Simulation summary

Task: estimate the r2SCAN result for Rh4Ce3Si4 (space group Immm, No. 71).
Answer: Fermi-level density of states 1.02 per eV per atom

Q: What does r2SCAN give for Ca2LaAg2Ge2 (space group R-3m)?
A: The C11 is 131 GPa, the C12 is 42.9 GPa, the C13 is 25.0 GPa, the C33 is 48.7 GPa, the C44 is 34.7 GPa and the C14 is 4.8 GPa.

Q: What does PBEsol+DMFT give for V2PdTe6 (space group C2/m, No. 12)?
A: The largest long-lived d-shell local moment in the paramagnetic state is 0.829 μ_B, the maximum instantaneous local moment of a d shell is 2.064 μ_B and the effective mass enhancement is 1.661.

Q: What does r2SCAN give for NpNi2Tl2S4 (space group C2/m, No. 12)?
A: The size of the spin moment per nickel atom with spin-orbit interaction included is 0.82 μ_B and the size of the spin moment per neptunium atom with spin-orbit interaction included is 2.85 μ_B.

Q: What does r2SCAN give for OsCa2Tl3O6 (space group C2/m, No. 12)?
A: The size of the spin moment per osmium atom with spin-orbit interaction included is 1.30 μ_B.

Task: estimate the r2SCAN result for La3CoAl3Ge2 (space group P-62m).
Answer: absolute value of eQV_zz/h at the cobalt nucleus 55.1 MHz, highest-frequency Co NQR line 11.8 MHz, electric field gradient (EFG) V_zz at aluminum nuclei -2.30 ×10²¹ V/m², EFG asymmetry (Al) 0.10, absolute value of eQV_zz/h at the aluminum nucleus 8.15 MHz and highest-frequency Al NQR line 2.44 MHz

Q: What does r2SCAN give for Sn2Pd2Rh (space group Cmc2_1, No. 36)?
A: The electric field gradient (EFG) V_zz at rhodium nuclei is -1.93 ×10²¹ V/m² and the EFG asymmetry (Rh) is 0.61.

Q: What does PBEsol give for Ir3InB (space group Pm-3m)?
A: The density of states N(E) averaged over approximately E_F ± 0.4 eV is 0.402 states/eV per atom.

Task: estimate the PBEsol+DMFT result for Pt4PdCo2 (space group I4mm, No. 107).
Answer: largest long-lived d-shell local moment in the paramagnetic state 1.716 μ_B and maximum instantaneous local moment of a d shell 1.942 μ_B

Task: estimate the HSE06 result for MgICl (space group P21/m).
Answer: theoretical direct gap E_g^dir 4.66 eV, bandgap calculated with spin–orbit coupling (SOC) 4.48 eV and theoretical minimum direct band gap with spin-orbit coupling 4.48 eV

Task: estimate the r2SCAN result for YCsP4O12 (space group P2_1/c, No. 14).
Answer: bulk-to-shear modulus ratio 1.61, P-wave velocity V_P 5.67 km s⁻¹, transverse acoustic velocity 3.30 km s⁻¹, average sound speed v_avg 3.67 km s⁻¹, Θ_D 457 K and theoretical minimum κ_L 1.2 W/(m·K)

Q: What does r2SCAN give for the (011) surface of La3SbN2 (space group Pmmn, No. 59) (terminated by Sb over 2 La)?
A: The vertical relaxation of surface antimony (negative towards the centre of the slab) is -0.34 Å.

Q: What does r2SCAN give for Zn2Au8Ca (space group C2/m, No. 12)?
A: The interband ε_2 at 3 eV is 7.2 and the interband ε_2 at 5 eV is 4.9.

Task: estimate the r2SCAN result for GaSiO3 (space group P-31m, No. 162).
Answer: magnetic moment 0.00 μ_B/atom

Q: What does r2SCAN+rVV10 with HSE06 band edges give for a silicon monovacancy (V_{Si}) in stannite CdCu2SiTe4 (in the growth environment that most promotes this defect)?
A: The E_form at the VBM (q = +2) is 1.97 eV and the E_form at the VBM (q = -4) is 5.94 eV.

Task: estimate the r2SCAN+rVV10 result for SrBa5Te6 (space group C2/m, No. 12).
Answer: electric field gradient (EFG) V_zz at strontium nuclei -0.071 ×10²¹ V/m², EFG asymmetry (Sr) 0.26, absolute value of eQV_zz/h at the strontium nucleus 0.520 MHz and highest-frequency Sr NQR line 0.086 MHz

Q: What does r2SCAN give for ZnIr3Mg2 (space group P6_3/mmc, No. 194)?
A: The shortest Ir–Zn distance is 2.54 Å and the shortest Mg–Mg distance is 2.89 Å.

Task: estimate the r2SCAN result for K2Pa(PO4)2 (space group P-3).
Answer: electric field gradient (EFG) V_zz at potassium nuclei -2.64 ×10²¹ V/m², EFG asymmetry (K) 0.00, absolute value of eQV_zz/h at the potassium nucleus 3.85 MHz, highest-frequency K NQR line 1.92 MHz, electric field gradient (EFG) V_zz at phosphorus nuclei -2.78 ×10²¹ V/m² and EFG asymmetry (P) 0.00

Task: estimate the r2SCAN result for MnTc in contact with a-ZrO2 (remark: a learned potential made the glass; this method failed a lab check: effective work function on HfO₂).
Answer: metal gate effective work function 4.183 eV

Q: What does r2SCAN give for HgPd3Mg2 (space group Cmmm, No. 65)?
A: The Pd 4d PDOS at E_F (states/eV/Pd atom) is 0.10 and the Hg 5d PDOS at E_F (states/eV/Hg atom) is 0.019.

Task: estimate the HSE06 with spin–orbit coupling result for holes in the valence band of titanium diantimonide (space group I4/mcm, No. 140).
Answer: absolute Seebeck coefficient S(T = 600 K) at doping level N = 1e+18 cm⁻³ -31 μV/K, absolute Seebeck coefficient S(T = 600 K) at doping level N = 1e+19 cm⁻³ -30 μV/K, absolute Seebeck coefficient S(T = 600 K) at doping level N = 1e+20 cm⁻³ -28 μV/K and absolute Seebeck coefficient S(T = 600 K) at doping level N = 1e+21 cm⁻³ 27 μV/K

Task: estimate the r2SCAN with HSE06 band edges result for nitrogen substituting for oxygen (N_{O}) in rutile germanium dioxide.
Answer: ZPL energy for hole capture by the -1 charge state 2.41 eV, reorganization energy for hole capture by the q = -1 defect 1.06 eV, avg. phonon energy (h⁺ capture at q = -1) 65 meV, Huang–Rhys factor S (lower bound, hole capture, q = -1) 16.2, classical activation energy for non-radiative capture of a hole by the defect with charge -1 0.43 eV and emission peak energy for radiative hole capture in charge state -1 1.35 eV

Task: estimate the r2SCAN+rVV10 result for tetragonal copper indium sulfide (110) grown on tetragonal tin monoxide (001).
Answer: work of separation 0.475 J/m2, shortest nearest-neighbor distance across the interface 2.64 Å and dipole-induced potential shift at the interface 1.04 eV

Q: What does r2SCAN+U give for AlFeAc2O6 (space group P4/mbm, No. 127)?
A: The ρ is 8.68 g/cm3 and the energy relative to competing phases is 10 meV/atom.